{"compound": "Co3MoNi4", "space_group": "I4/mmm", "method": "r2SCAN", "log moment slope with log volume": 1.15, "hydrostatic bulk modulus [GPa]": 219}
{"compound": "Cl4GaTl", "space_group": "Pnma", "method": "r2SCAN+rVV10", "electrons per atom (filled shells, Tl 6s)": 2.0, "band centre from the valence band top (filled shells, Tl 6s) [eV]": -2.47, "electrons per atom (filled shells, Tl 6p)": 0.6, "electrons per atom (filled shells, Ga 4s)": 0.8, "band centre from the valence band top (filled shells, Ga 4s) [eV]": -7.79, "electrons per atom (filled shells, Ga 4p)": 1.5}
{"compound": "BiNbTa6", "space_group": "Pm-3", "method": "r2SCAN", "volume [Å³ per atom]": 18.9}
{"compound": "MoO4P", "space_group": "Cmcm", "method": "HSE06", "theoretical least direct gap [eV]": 3.68}
{"compound": "Cl6Na2SnZn", "space_group": "R3", "method": "PET-OMat-S (machine-learned potential)", "volume [Å³ per atom]": 26.0}
{"compound": "BaSr2NiO4", "space_group": "C2/c", "method": "LDA+U", "net magnetic moment [μB per atom]": 0.25}
{"compound": "Ni2Re", "space_group": "Cmcm", "method": "r2SCAN", "formation energy [eV per atom]": -0.02}
{"compound": "Ba3Ga2N4", "space_group": "Pnna", "method": "r2SCAN", "elastic constant (C44) [GPa]": 25.3, "elastic constant (C55) [GPa]": 29.5, "elastic constant (C66) [GPa]": 22.9}
{"compound": "film of Tb(10-11) [P6_3/mmc] on Ca2PI(0001) [R-3m]", "method": "r2SCAN+rVV10", "shortest distance across [Å]": 3.07, "interface dipole [eV]": -0.56}
{"compound": "Al3Mn4Ti", "space_group": "P4/mmm", "method": "r2SCAN", "interband ε2 (3 eV)": 13, "interband ε2 (5 eV)": 7.2}
{"compound": "Ga4AsBi3", "space_group": "R3m", "method": "SevenNet-l3i5 (machine-learned potential)", "formation energy [eV per atom]": -0.02}
{"compound": "La3Mg", "space_group": "I4/mmm", "method": "r2SCAN", "plasma frequency [eV]": 3.34, "rms Fermi velocity [×10⁵ m/s]": 3.56, "resistivity times mean free path [×10⁻¹⁶ Ω m²]": 16.5, "lowest plasma frequency [eV]": 3.03, "highest plasma frequency [eV]": 3.48, "resistivity times mean free path along best axis [×10⁻¹⁶ Ω m²]": 15.0}
{"compound": "UPuFeIr", "space_group": "F-43m", "method": "r2SCAN", "theoretical band gap [eV]": 0.00}
{"compound": "NbNi3Zn2", "space_group": "P4/mmm", "method": "r2SCAN", "mean Bader charge (Nb) [e]": 0.85, "mean Bader charge (Ni) [e]": -0.42, "mean Bader charge (Zn) [e]": 0.21}
{"compound": "gamma′-Co3Ta", "method": "r2SCAN", "magnetisation [T]": 0.45, "spin polarisation at Fermi level [%]": -92}
{"compound": "NaY(IO3)4", "space_group": "Cc", "method": "r2SCAN+rVV10", "nearest neighbours (I–O) [Å]": 1.80, "nearest neighbours (Y–O) [Å]": 2.26, "nearest neighbours (Na–O) [Å]": 2.30}